DFT results

## cubic Ba2BiTaO6 (space group Fm-3m)
r2SCAN meta-GGA results
remark: has imaginary modes
min. phonon freq. (imag. as negative): -127 cm-1
maximum phonon frequency: 809 cm-1

## CrO8VW2 (space group Cmmm, no. 65)
r2SCAN+U results
remark: has imaginary modes
min. phonon freq. (imag. as negative): -443 cm-1
maximum phonon frequency: 825 cm-1

## weberite-type Gd3NbO7 (space group Cmcm, no. 63)
r2SCAN meta-GGA results
remark: has imaginary modes
min. phonon freq. (imag. as negative): -85 cm-1
maximum phonon frequency: 878 cm-1

## Ba3S7Ti2 (space group I4/mmm, no. 139)
r2SCAN meta-GGA results
remark: has imaginary modes
min. phonon freq. (imag. as negative): -100 cm-1

## AlF5Li2 (space group Cmcm, no. 63)
r2SCAN meta-GGA results
remark: has imaginary modes
min. phonon freq. (imag. as negative): -35 cm-1
maximum phonon frequency: 763 cm-1
zone-center wavenumber νLO of the highest longitudinal mode: 763 cm-1

## Na2O10Sm2Ti3 (space group I4/mmm, no. 139)
r2SCAN meta-GGA results
remark: has imaginary modes
min. phonon freq. (imag. as negative): -263 cm-1
maximum phonon frequency: 924 cm-1
zone-center wavenumber νLO of the highest longitudinal mode: 910 cm-1

## Cs2As3 (space group Fmmm)
r2SCAN+rVV10 results
remark: has imaginary modes
min. phonon freq. (imag. as negative): -29 cm-1
maximum phonon frequency: 291 cm-1

## YRh3O6 (space group Cmmm)
r2SCAN meta-GGA results
remark: has imaginary modes
min. phonon freq. (imag. as negative): -37 cm-1

## P2S8Ti3 (space group P-3m1, no. 164)
r2SCAN+rVV10 results
remark: has imaginary modes
min. phonon freq. (imag. as negative): -27 cm-1
maximum phonon frequency: 460 cm-1

## zirconium tungstate (space group P-3m1, no. 164)
r2SCAN+rVV10 results
remark: has imaginary modes
min. phonon freq. (imag. as negative): -39 cm-1
maximum phonon frequency: 1048 cm-1

## potassium dithionate (space group P321, no. 150)
r2SCAN meta-GGA results
remark: has imaginary modes
min. phonon freq. (imag. as negative): -28 cm-1
maximum phonon frequency: 1286 cm-1
zone-center wavenumber νLO of the highest longitudinal mode: 1286 cm-1

## Fe2O9PdSr3 (space group P-3m1, no. 164)
r2SCAN+U results
remark: has imaginary modes
min. phonon freq. (imag. as negative): -117 cm-1

## N2OSrW (space group Pmc2_1, no. 26)
r2SCAN meta-GGA results
remark: has imaginary modes
min. phonon freq. (imag. as negative): -242 cm-1
maximum phonon frequency: 1056 cm-1
zone-center wavenumber νLO of the highest longitudinal mode: 1056 cm-1

## LaCuTa2O7Cl (space group P4/mmm)
r2SCAN meta-GGA results
remark: has imaginary modes
min. phonon freq. (imag. as negative): -149 cm-1
maximum phonon frequency: 1044 cm-1
zone-center wavenumber νLO of the highest longitudinal mode: 1043 cm-1

## Ag2TaNbO6 (space group P4/mmm)
r2SCAN meta-GGA results
remark: has imaginary modes
min. phonon freq. (imag. as negative): -165 cm-1
maximum phonon frequency: 954 cm-1

## F6KN (space group R-3m, no. 166)
r2SCAN meta-GGA results
remark: has imaginary modes
min. phonon freq. (imag. as negative): -46 cm-1
maximum phonon frequency: 814 cm-1
zone-center wavenumber νLO of the highest longitudinal mode: 809 cm-1

## MoS4Se2W2 (space group P-6m2, no. 187)
r2SCAN+rVV10 results
remark: has imaginary modes
min. phonon freq. (imag. as negative): -10 cm-1
maximum phonon frequency: 434 cm-1

## Br9Nb2S4Tl5 (space group Immm, no. 71)
r2SCAN+rVV10 results
remark: has imaginary modes
min. phonon freq. (imag. as negative): -19 cm-1
maximum phonon frequency: 588 cm-1

## bcc antimony
r2SCAN+rVV10 results
remark: has imaginary modes
min. phonon freq. (imag. as negative): -72 cm-1
maximum phonon frequency: 99 cm-1

## hemimorphite (Zn4Si2O7(OH)2·H2O)
r2SCAN meta-GGA results
remark: has imaginary modes
min. phonon freq. (imag. as negative): -96 cm-1
maximum phonon frequency: 3727 cm-1
zone-center wavenumber νLO of the highest longitudinal mode: 3727 cm-1

## F3K2MnO4S (space group Pbcn, no. 60)
r2SCAN+U results
remark: has imaginary modes
min. phonon freq. (imag. as negative): -35 cm-1
maximum phonon frequency: 1253 cm-1
zone-center wavenumber νLO of the highest longitudinal mode: 1253 cm-1

## ScIn2F6 (space group P-1)
r2SCAN meta-GGA results
remark: has imaginary modes
min. phonon freq. (imag. as negative): -71 cm-1

## AuO3Y (space group Pbcm, no. 57)
r2SCAN meta-GGA results
remark: has imaginary modes
min. phonon freq. (imag. as negative): -19 cm-1
maximum phonon frequency: 715 cm-1
zone-center wavenumber νLO of the highest longitudinal mode: 714 cm-1